DFT results

According to HSE06, the Sn_Sc defect in Sc0.4O0.6 glass (mean value for the sites sampled) (remark: this method missed its lab check; a learned potential made the glass) has a vertical level above valence band (charge 0 to +1) of 2.41 eV, a vertical level below conduction band (charge 0 to +1) of 3.07 eV, a vertical level above valence band (charge 0 to -1) of 4.62 eV, a vertical level below conduction band (charge 0 to -1) of 0.86 eV, a vertical level above valence band (charge -1 to 0) of 1.73 eV and a vertical level below conduction band (charge -1 to 0) of 3.76 eV.

According to HSE06, the Co_Al defect in La0.2Al0.2O0.6 glass (mean value for the sites sampled) (remark: this method missed its lab check; a learned potential made the glass) has a vertical level above valence band (charge +1 to 0) of 2.14 eV, a vertical level below conduction band (charge +1 to 0) of 3.13 eV, a vertical level above valence band (charge 0 to -1) of 3.52 eV, a vertical level below conduction band (charge 0 to -1) of 1.75 eV, a vertical level above valence band (charge -1 to 0) of 0.95 eV and a vertical level below conduction band (charge -1 to 0) of 4.32 eV.

At the HSE06 level, the Ag_i defect in La0.4O0.6 glass (mean value for the sites sampled) (remark: this method missed its lab check; a learned potential made the glass; only 2 of 5 sites gave a value) shows a vertical level above valence band (charge +1 to +2) of -0.09 eV, a vertical level below conduction band (charge +1 to +2) of 4.83 eV, a vertical level above valence band (charge +1 to 0) of 4.43 eV and a vertical level below conduction band (charge +1 to 0) of 0.28 eV.

According to HSE06, the Ni_i defect in Si0.3333O0.6667 glass (mean value for the sites sampled) (remark: this method missed its lab check; a learned potential made the glass; HSE06 spreads holes too much in silica) has a vertical level above valence band (charge +2 to +1) of 3.06 eV, a vertical level below conduction band (charge +2 to +1) of 4.43 eV, a vertical level above valence band (charge +1 to +2) of 0.61 eV and a vertical level below conduction band (charge +1 to +2) of 6.88 eV.

According to HSE06, the Co_i defect in Hf0.3333O0.6667 glass (mean value for the sites sampled) (remark: this method missed its lab check; a learned potential made the glass) has a vertical level above valence band (charge +3 to +2) of 2.47 eV, a vertical level below conduction band (charge +3 to +2) of 3.18 eV, a vertical level above valence band (charge +2 to +1) of 4.55 eV and a vertical level below conduction band (charge +2 to +1) of 1.10 eV.

According to HSE06, the H_i defect in La0.1818Hf0.1818O0.6364 glass (mean value for the sites sampled) (remark: this method missed its lab check; a learned potential made the glass; only 3 of 6 sites gave a value) has a vertical level above valence band (charge 0 to +1) of 3.40 eV and a vertical level below conduction band (charge 0 to +1) of 1.95 eV.

At the HSE06 level, the Cl_O defect in Ta0.2857O0.7143 glass (mean value for the sites sampled) (remark: this method missed its lab check; a learned potential made the glass) shows a vertical level above valence band (charge 0 to +1) of 3.47 eV and a vertical level below conduction band (charge 0 to +1) of 1.38 eV.

According to HSE06, O vacancy in amorphous HfAl2O5 (mean over sites) (remark: this method missed its lab check; a learned potential made the glass) has a vertical level above valence band (charge 0 to +1) of 2.44 eV, a vertical level below conduction band (charge 0 to +1) of 3.29 eV, a vertical level above valence band (charge -1 to 0) of 4.09 eV, a vertical level below conduction band (charge -1 to 0) of 1.69 eV, a vertical level above valence band (charge -2 to -1) of 4.15 eV and a vertical level below conduction band (charge -2 to -1) of 1.63 eV.